Calculated properties

tetragonal NdZnAsO (P4/nmm) was studied in r2SCAN, where its unit cell volume (Z = 2) equals 147.5 Å³.

Within rev-vdW-DF2, tetragonal Y3PdAg2 (P4/mmm) is found to have a unit cell volume of 135.9 Å³ and a number of formula units Z of 1.

hexagonal WO3 (tungstia) (P6_3) was studied in r²SCAN+D4, where its unit cell volume equals 95.20 Å³ and its number of formula units Z equals 2.

trigonal InGa2N3 (P3m1) was studied in PET-OMat-S+D3(BJ) (machine-learned potential), where its unit cell volume equals 77.34 Å³, its number of atoms in the cell equals 6 and its volume per atom equals 12.89 Å³.

Ba6Se3S2 (C2) was studied in r2SCAN, where its unit cell volume equals 846.9 Å³, its number of atoms in the cell equals 22 and its volume per atom equals 38.50 Å³.

tetragonal PbGeF4 (P4/nmm) was studied in r²SCAN+rVV10, where its unit cell volume (12 atoms) equals 172.7 Å³ and its volume per atom equals 14.39 Å³.

monoclinic SnTiO3 (P2_1/m) was studied in PBEsol, where its unit cell volume (10 atoms) equals 141.5 Å³.

Within PET-OMAD-S (machine-learned potential), hexagonal MgCN2 (magnesium carbodiimide) (P6_3/mmc) is found to have a unit cell volume (Z = 2) of 86.72 Å³.

NiCrSb2 (P63/mmc) was studied in HSE06 (remark: not the ground state), where its unit cell volume equals 164.0 Å³, its number of formula units Z equals 2 and its volume per atom equals 20.50 Å³.

Within r2SCAN, tetragonal La2NiAl10 (I4/mmm) is found to have a unit cell volume of 509.9 Å³, a number of formula units Z of 2 and a volume per atom of 19.61 Å³.

ZnAl2SeTe3 (P1) was studied in PET-OMat-S (machine-learned potential), where its unit cell volume equals 210.1 Å³, its number of atoms in the cell equals 7 and its volume per atom equals 30.02 Å³.

Within HSE06+D3, monoclinic CuAsF5 (C2/c) (remark: not the ground state) is found to have a unit cell volume of 392.5 Å³ and a number of atoms in the cell of 28.